Q: What does r2SCAN meta-GGA give for Y₃Tl₅ (space group #63) (remark: metallic, and in good metals electrons carry most of the heat)?
A: The bulk-to-shear modulus ratio is 2.53, the longitudinal sound velocity is 3.04 km/s, the shear wave velocity is 1.55 km/s, the mean sound speed is 1.73 km/s, the Debye temperature TD is 173 K and the κ_min is 0.38 W/(m·K).